MgPSe2S (space group C2/m, monoclinic)
functional: HSE06
computed direct band gap: 3.15 eV
computed band gap including spin-orbit coupling: 3.11 eV

NdCdPO (space group R-3m)
functional: HSE06
remark: 4f levels left out
computed direct band gap: 2.02 eV

CaB2N2H10 (space group C2, monoclinic)
functional: r2SCAN+rVV10
computed direct band gap: 4.77 eV

orthorhombic SrBi2Nb2O9, on the r2SCAN structure
functional: DD-RSH-CAM with spin-orbit coupling
computed direct band gap: 4.41 eV
measured: band gap = 3.43 eV (orthorhombic)

Na4Mn2(P2O7)F6 (space group P2/c)
functional: HSE06
computed direct band gap: 3.51 eV

SrBC2 (space group P2_1/c, monoclinic)
functional: HSE06
computed direct band gap: 1.55 eV

Sr3AlSb3 (space group Cmce, orthorhombic)
functional: HSE06
computed direct band gap: 1.03 eV
computed band gap including spin-orbit coupling: 0.83 eV
computed Eg^dir (with SOC): 0.83 eV
measured: band gap = 0.7 eV

BiNiNbO5 (space group P-1, triclinic)
functional: HSE06
computed direct band gap: 4.46 eV
computed band gap including spin-orbit coupling: 4.13 eV

Zn2TeSe (space group R3m)
functional: HSE06
computed direct band gap: 1.55 eV
computed band gap including spin-orbit coupling: 1.26 eV
measured: ZnSe0.5Te0.5 (alloy, F-43m): band gap = 2.3 eV